cubic Al1 Mg2 Nb1 O6 [Fm-3m] by HLE17 → median energy of the optical transitions 6.949 eV
tetragonal ordered Sn₀.₅Ge₀.₅Se₂ [P-42c] by DFT (PBEsol) → median energy of the optical transitions 3.960 eV